PbSi5C6 in Pmm2 by PBEsol (remark: doubtful) => static relative permittivity 12.2
Ga5Ni6 in C2/m, No. 12 by r2SCAN => 3d-projected local density of states at the Fermi level per eV per nickel atom 0.55, 4s-projected local density of states at the Fermi level per eV per gallium atom 0.037, 4p-projected local density of states at the Fermi level per eV per gallium atom 0.25
HfNi5 in P6/mmm by r2SCAN => abs. cross section per particle volume (small sphere in water, 400–700 nm) 15 μm²/μm³, abs. cross section per particle volume (small sphere in water, 700–1350 nm) 3.4 μm²/μm³
Ca3Fe2Sn7 in Cmmm, No. 65 by r2SCAN => ρ 5.86 g cm⁻³
Ba2Cu2FeO6 in C2/m, No. 12 by r2SCAN+U => average Ba Bader charge 1.58 e, average Cu Bader charge 0.98 e, average Fe Bader charge 1.96 e, average O Bader charge -1.18 e
Nb7S8 in P3m1, (10-11) surface, ending in S over S and Nb3S by r2SCAN => work function 3.92 eV
ordered GeSe0.75S0.25 in P-1, No. 2 by r2SCAN => temperature derivative of the conduction band minimum energy at 300 K without thermal expansion -0.14 meV/K, CBM ZPR (fixed lattice) -25 meV, CBM renormalization at 300 K without thermal expansion -56 meV
RhCu5 in Cmmm, +5.4% shear strain between [100] and [001] by PET-MAD-S 1.6 (machine-learned potential) => lowest q = 0 optical phonon frequency ν_opt (minus sign if imaginary) 132.3 cm^-1
FeMoO6Ta in P4_2nm, No. 102 by r2SCAN+U => C11 270 GPa, C12 169 GPa, C13 160 GPa, C33 317 GPa, C44 76.6 GPa, C66 183 GPa
Au4BaPt in P-6m2, No. 187 by r2SCAN => calculated VBM–CBM gap 0.00 eV
AlBNP in Pmc2_1, No. 26 by LDA => calculated minimum direct band gap 0.916 eV
AlF5Li2 in Cmcm, No. 63 by r2SCAN => electric field gradient (EFG) V_zz at lithium nuclei -0.071 ×10²¹ V/m², EFG asymmetry parameter η at the Li site 0.24, magnitude of the Li quadrupole coupling constant 0.069 MHz, highest NQR transition frequency for Li 0.035 MHz, electric field gradient (EFG) V_zz at aluminum nuclei 1.52 ×10²¹ V/m², EFG asymmetry parameter η at the Al site 0.21
Cs2F6LiN in Fm-3m, No. 225 by PBEsol (remark: doubtful) => harmonic average of the effective mass of holes over crystal directions 4.514 m₀
MgH4C4O6 in C2/c, No. 15, (110) surface plane, outermost layer H, subsurface O by r2SCAN => work function 4.88 eV
Ag4Mo2O9 in P-1, No. 2 by r2SCAN => total magnetic moment per atom 0.02 μB per atom
CaNiSb2 in P4/nmm, (100) surface, 6.5 Å film by mBEEF (remark: doubtful: it includes the strain energy of another functional's geometry) => surface energy γ 0.79 J m⁻²
C7H9ClO3 in P2_1, No. 4 by r2SCAN+rVV10 => distance to the convex hull 236 meV atom⁻¹, E_coh 4.61 eV per atom, ρ 1.54 g cm⁻³
VCoSi in P-62m by r2SCAN => DOS near E_F (about ±0.2 eV) 0.751 states/eV per atom, spin polarization ratio near the Fermi energy 15.79 %, largest local spin magnetic moment μ_spin 0.740 μB
AgAlMn2 in Fm-3m, No. 225 by r2SCAN => bulk modulus B 97 GPa
Br6I2Na3U in C2/m, No. 12 by r2SCAN+U => conduction-band effective mass 19.00 m₀
CsSnTe3Y in P2_1/m, No. 11 by r2SCAN+rVV10 => calculated minimum direct band gap 1.14 eV, calculated electronic band gap E_g with SOC included 1.01 eV
GaN3Ra3 in Cmce, No. 64 by r2SCAN => V/N 21.9 Å^3/atom
Sr4PtO6 in R-3c, at 600 K by r2SCAN => Λ_median of heat-carrying phonons 9.6 nm, median v_g of heat-carrying phonons 2.6 km s⁻¹, median lifetime of the phonons responsible for heat conduction 3.2 ps
HfNbC2 in R-3m by r2SCAN => 5d-projected local density of states at the Fermi level per eV per hafnium atom 0.23, 4d-projected local density of states at the Fermi level per eV per niobium atom 0.62, 2p-projected local density of states at the Fermi level per eV per carbon atom 0.17
Cs2CdHgSb2 in P-6m2 by PET-MAD-S 1.6 (machine-learned potential) => E_form -0.51 eV per atom
I41/a BaMoO4(001) on Pnma Sb2Se3(100) by r2SCAN+rVV10 with HSE06 band edges => valence band step from Sb2Se3 to BaMoO4 -2.42 eV, conduction band step from Sb2Se3 to BaMoO4 1.76 eV
C16H13FO3S in P-1, No. 2 by r2SCAN+rVV10 => d_NN(C–H) 1.08 Å, d_NN(C–F) 1.36 Å, d_NN(C–O) 1.36 Å, NN C–C separation 1.37 Å, d_NN(O–S) 1.44 Å
ordered CdS0.5Se0.5 in Pmm2, No. 25, V_{Se}^0 center (site 2 of 2), 24-site supercell by PBEsol => average displacement of first-nearest-neighbor atoms away from the defect site -0.270 Å, displacement d_max of the most displaced host atom 0.731 Å
Ba2Zn(P3O9)2(O2)5 in C2/c by r2SCAN => depth of the other spin channel's band edge below the valence band maximum 0.00 eV, spin splitting between the conduction band edges 3.15 eV
α-CaCl2·4H2O by r2SCAN+rVV10 => dE_g/dP 130 meV/GPa, calculated dE_g/d ln V -4.00 eV, calculated logarithmic volume derivative of the minimum direct bandgap -4.00 eV, K 30.9 GPa
Fd-3m Si(100) with a Fm-3m Ir(100) overlayer by r2SCAN+rVV10 with HSE06 band edges (remark: this method failed a lab check: a barrier's change between two metals on one substrate) => Schottky barrier Φ_n 0.449 eV, Schottky barrier Φ_p 0.667 eV; vs lab value: Ir on Si: Schottky barrier for electrons 0.77 eV (300 K, n-type), Schottky barrier for holes 0.25 eV ((001) face, laterally homogeneous, image-force corrected, I/V)
Ag4As3Ba2Sb in P-4m2, No. 115 by r2SCAN => bulk modulus B 63 GPa